Computed values

Formula; Symmetry; System; Method; Vacuum work function [eV]
NaSn4Se8; R-3m; (0001) facet; r2SCAN+rVV10; 3.7
Y5AgTe4; I4/m; (101) surface, ending in half a plane of Y over Te and Y; r2SCAN+rVV10; 3.3
NiAl4; I4/mmm; (110) facet, thickness t = 5.9 Å; PBEsol; 4.5
CaZn2Al2; I4/mmm; (101) facet, outermost layer Al, subsurface Zn; r2SCAN; 4.5
MnFe2Ge3; Cmmm; (010) facet; r2SCAN; 4.6
WRuSi; Pnma; (111) facet; r2SCAN; 4.7
YAuCuIn; -; (110)-oriented film, about 10 Å thick, with platinum in place of the outermost gold; r2SCAN; 3.7
Ba4YCo3O12; C2/m; (100) surface, ending in O over Ba; r2SCAN; 4.3